First-principles data

r²SCAN+rVV10 run on Sr2MnGaTe5 (space group Cmc21) finished: magnetization M = 0.45 Bohr magnetons per atom